DFT results

| compound | space group | theory | dominant Raman mode frequency [cm⁻¹] | percentage of the total Raman spectral area in the strongest line | scattering efficiency of the strongest Raman line [×10⁻⁹ per cm per sr] | Raman scattering efficiency dS/dΩ summed over all modes [×10⁻⁹ per cm per sr] | average ion-clamped dielectric constant |
|---|---|---|---|---|---|---|---|
| La6Al2GeS14 | P3, #143 | r2SCAN | 366 | 25 | 560 | 2200 | 6.27 |
| AgSiP | R3m, #160 | r2SCAN | 527 | 44 | 1400 | 3200 | 11.82 |
| DyCl3 | Cmcm, #63 | r2SCAN+rVV10 and r2SCAN | 261 | 70 | 140 | 210 | 3.59 |
| ramanite-(Rb) (RbB5O6(OH)4·2H2O) | - | r2SCAN+rVV10 and r2SCAN | 3048 | 19 | 35 | 180 | 2.14 |
| BaCa(BO3)F | Cm, #8 | r2SCAN | 189 | 13 | 14 | 100 | 2.81 |
| Ag2Bi2O2SeS | P4mm | r2SCAN | 54 | 64 | 19000 | 30000 | 10.36 |
| Ca2Zr7O16 | R-3, #148 | r2SCAN | 192 | 12 | 72 | 590 | 4.48 |
| BaLaGaO4 | P212121, #19 | r2SCAN | 183 | 11 | 44 | 400 | 4.04 |
| Pr(HCO2)3 | R3m | r2SCAN | 3033 | 23 | 89 | 390 | 2.91 |
| Cu3VTe2Se2 | Cmm2, #35 | r2SCAN | 198 | 43 | 8900 | 21000 | 9.00 |